First-principles data

Sr2OsRhO6 (space group R-3) | MACE-MPA-0 (machine-learned potential) | V/N 12.8 Å^3/atom